{"compound": "BaAgSn", "space_group": "P-6m2, hexagonal", "method": "HSE06", "conventional cell volume (3 atoms) [Å³]": 93.24}
{"compound": "BaZnGa", "space_group": "P6₃/mmc, hexagonal", "method": "PBEsol", "volume of the conventional unit cell [Å³]": 164.9, "number of atoms in the cell": 6}
{"compound": "Sm₂(CN₂)₃", "space_group": "C2/m, monoclinic", "method": "r2SCAN+rVV10", "unit-cell volume (22 atoms) [Å³]": 294.8, "volume per atom [Å³]": 13.40}
{"compound": "Ga₅BAs₆", "space_group": "Pmm2, orthorhombic", "method": "GFN1-xTB (tight binding)", "cell volume V [Å³]": 263.6, "number of atoms in the cell": 12}
{"compound": "Sc2CuBe", "space_group": "Fm-3m", "method": "r²SCAN", "unit-cell volume (16 atoms) [Å³]": 265.3, "volume per atom [Å³]": 16.58}
{"compound": "HfTiC", "space_group": "R3m, rhombohedral", "method": "SevenNet-l3i5 (machine-learned potential)", "unit cell volume (hexagonal axes, 36 atoms) [Å³]": 549.1}
{"compound": "Ti₃Ni₅", "space_group": "Amm2, orthorhombic", "method": "MEAM (force field)", "cell volume V (16 atoms) [Å³]": 205.2}
{"compound": "TlBiP2S6", "space_group": "P21", "method": "r²SCAN", "unit cell volume (Z = 2) [Å³]": 499.2}
{"compound": "Ca₂AgBiSe₄", "space_group": "P2/m, monoclinic", "method": "LDA", "unit-cell volume [Å³]": 193.1, "number of formula units Z": 1}
{"compound": "α-ZrSi", "space_group": "Pnma, orthorhombic", "method": "PET-OMat-S (machine-learned potential)", "volume of the unit cell [Å³]": 141.8, "number of formula units Z": 4}
{"compound": "LiNi₃N", "space_group": "Pm-3m, cubic", "method": "r²SCAN", "unit cell volume [Å³]": 51.25, "number of formula units Z": 1}
{"compound": "Cs2CuBi", "space_group": "Cmcm", "method": "HSEsol", "conventional cell volume [Å³]": 651.2, "number of atoms in the cell": 16}
{"compound": "Al4P3Sb", "space_group": "P3m1", "method": "PBE0-1/3", "unit cell volume [Å³]": 178.7, "number of formula units Z": 1, "volume per atom [Å³]": 22.33}
{"compound": "WN", "space_group": "C2/m, monoclinic", "method": "PBEsol", "unit cell volume [Å³]": 85.48, "number of formula units Z": 4}
{"compound": "BSb", "space_group": "F-43m", "method": "PBEsol", "unit cell volume (Z = 4) [Å³]": 143.4, "volume per atom [Å³]": 17.92}
{"compound": "MnFeNi₂", "space_group": "Pmmm, orthorhombic", "method": "MEAM (force field)", "remark": "not the ground state", "cell volume (Z = 1) [Å³]": 46.40, "volume per atom [Å³]": 11.60}